formula & space group & measured & functional & result \\
\hline
Zr5TiO2 & P2221 & - & PBEsol, harmonic, at constant volume & harmonic C$_{v}$(298 K) from PBEsol 175.2 J/(mol K) \\
sodium lutetium fluoride (NaLuF4) & I4$_{1}$/amd, No. 141 & - & PBEsol, quasi-harmonic to first order, at constant pressure & isobaric heat capacity C$_{p}$ at room temperature (PBEsol) 137.4 J/(mol K) \\
n = 2 Ruddlesden–Popper Ti$_{2}$Sr$_{3}$O$_{7}$ & - & - & PET-MAD corrected by r²SCAN, by thermodynamic integration & T$_{m}$ 1824 K; heat of fusion by a potential corrected by DFT 223 kJ/mol; relative volume change upon melting from a DFT-corrected interatomic potential 30.5 % \\
ZnCdS$_{2}$ & P3m1, No. 156 & - & GGA-PBEsol & lowest zone-centre optic mode frequency (negative when imaginary) 54.04 cm^-1; mean linear thermal expansivity at room temperature 5.340 ppm/K; in-plane (⊥ c) coefficient of linear thermal expansion at room temperature 6.480 ppm/K; c-axis coefficient of thermal expansion (CTE) at room temperature 3.059 ppm/K; Gruneisen gamma at room temperature 0.617; isobaric heat capacity C$_{p}$ at room temperature 91.84 J/(mol K) \\
LaGa2 & P6/mmm & - & GGA-PBEsol & lowest zone-centre optic mode frequency (negative when imaginary) 61.48 cm^-1; mean linear thermal expansivity at room temperature 12.01 ppm/K; in-plane (⊥ c) coefficient of linear thermal expansion at room temperature 12.71 ppm/K; c-axis coefficient of thermal expansion (CTE) at room temperature 10.61 ppm/K; Gruneisen gamma at room temperature 1.477; isobaric heat capacity C$_{p}$ at room temperature 74.46 J/(mol K) \\
Ag$_{3}$Ca$_{3}$Sb$_{2}$P & P$\bar{6}$2m, No. 189 & - & PET-OMAD, quasi-harmonic to first order, at constant pressure (on a structure that the potential relaxed and DFT didn't) & C$_{p}$ at room temperature (MLIP) 226.8 J/(mol K) \\
MgB$_{2}$C$_{2}$ & Pnnm, No. 58 & - & PBEsol, quasi-harmonic to first order, at constant pressure, with the electrons' part, if any & isobaric heat capacity C$_{p}$ at room temperature (PBEsol) 64.5 J/(mol K) \\
molybdenum (Mo) & - & linear thermal expansion coefficient 4.9 10⁻⁶/K (bcc), Grüneisen parameter 1.6 (bcc), heat capacity 24.1 J/(mol K), standard entropy 28.66 J/(mol K) (298 K) & LDA & mean linear thermal expansivity at room temperature 4.784 ppm/K; Gruneisen gamma at room temperature 1.613; isobaric heat capacity C$_{p}$ at room temperature 23.75 J/(mol K); absolute entropy at 298.15 K 28.60 J/(mol K) \\